Simulation summary

According to r²SCAN, Nb2Rh9V (#123) has a niobium 4d occupation number per atom of 4.0, a mean energy of the filled niobium 4d states measured from the Fermi level of -3.31 eV, a vanadium 3d occupation number per atom of 3.7, a mean energy of the filled vanadium 3d states measured from the Fermi level of -2.40 eV, a rhodium 4d occupation number per atom of 8.2 and a mean energy of the filled rhodium 4d states measured from the Fermi level of -3.11 eV.

At the r²SCAN level, BiGaO6W (#163) shows a bismuth 6s occupation number per atom of 1.8, a centroid of the occupied Bi 6s PDOS (E_VBM = 0) of -8.64 eV, a bismuth 6p occupation number per atom of 1.1, a centroid of the occupied Bi 6p PDOS (E_VBM = 0) of -4.55 eV, a gallium 4s occupation number per atom of 0.5 and a centroid of the occupied Ga 4s PDOS (E_VBM = 0) of -6.49 eV.

According to r²SCAN, YHfRh (Pnma) has an yttrium 4d occupation number per atom of 2.0, a mean energy of the filled yttrium 4d states measured from the Fermi level of -1.95 eV, a hafnium 5d occupation number per atom of 2.9, a mean energy of the filled hafnium 5d states measured from the Fermi level of -2.06 eV, a rhodium 4d occupation number per atom of 8.3 and a mean energy of the filled rhodium 4d states measured from the Fermi level of -2.96 eV.

At the r²SCAN level, AmO2Rb (#166) shows an oxygen 2p occupation number per atom of 4.9 and a centroid of the occupied O 2p PDOS (E_VBM = 0) of -4.08 eV.

At the r²SCAN level, BiPt2 (#12) shows a platinum 5d occupation number per atom of 9.0, a mean energy of the filled platinum 5d states measured from the Fermi level of -3.17 eV, a bismuth 6s occupation number per atom of 1.9, a mean energy of the filled bismuth 6s states measured from the Fermi level of -11.12 eV, a bismuth 6p occupation number per atom of 3.0 and a mean energy of the filled bismuth 6p states measured from the Fermi level of -3.84 eV.

At the r2SCAN+rVV10 level, Tl2UO2S2 (C2/m) shows a thallium 6s occupation number per atom of 1.8, a centroid of the occupied Tl 6s PDOS (E_VBM = 0) of -3.65 eV, a thallium 6p occupation number per atom of 0.7, a centroid of the occupied Tl 6p PDOS (E_VBM = 0) of -3.58 eV, a uranium 6d occupation number per atom of 2.3 and a centroid of the occupied U 6d PDOS (E_VBM = 0) of -4.36 eV.

At the r²SCAN level, Ga3Hf3Ir (#63) shows a gallium 4p occupation number per atom of 2.4 and a mean energy of the filled gallium 4p states measured from the Fermi level of -3.29 eV.

According to r²SCAN, HgMg3Pt2 (#123) has a platinum 5d occupation number per atom of 9.4, a mean energy of the filled platinum 5d states measured from the Fermi level of -3.51 eV, a mercury 5d occupation number per atom of 9.9 and a mean energy of the filled mercury 5d states measured from the Fermi level of -8.03 eV.

At the r²SCAN level, CuPt9Sb2 (#123) shows an antimony 5p occupation number per atom of 3.0 and a mean energy of the filled antimony 5p states measured from the Fermi level of -5.92 eV.

According to r²SCAN, Sc2Co4Ga3 (C2/m) has a gallium 4p occupation number per atom of 2.6 and a mean energy of the filled gallium 4p states measured from the Fermi level of -3.39 eV.

According to r²SCAN, ZrNiAs (P-6m2) has a zirconium 4d occupation number per atom of 3.1, a mean energy of the filled zirconium 4d states measured from the Fermi level of -2.63 eV, a nickel 3d occupation number per atom of 8.8, a mean energy of the filled nickel 3d states measured from the Fermi level of -2.30 eV, an arsenic 4s occupation number per atom of 1.5 and a mean energy of the filled arsenic 4s states measured from the Fermi level of -12.41 eV.

According to r2SCAN+U, NbO12Sr4Ti3 (#229) has a titanium 3d occupation number per atom of 2.0, a mean energy of the filled titanium 3d states measured from the Fermi level of -5.75 eV, a niobium 4d occupation number per atom of 2.7, a mean energy of the filled niobium 4d states measured from the Fermi level of -6.84 eV, an oxygen 2p occupation number per atom of 5.1 and a mean energy of the filled oxygen 2p states measured from the Fermi level of -5.25 eV.